First-principles data

* GaAgSTe [I212121, #24]: HSE06 hybrid DFT average volume per atom 26 Å³/atom